Simulation summary

CuCoO2 (No. 12) by r2SCAN+U -> ferromagnetic stabilization energy relative to the lowest competing magnetic order -87 meV per magnetic atom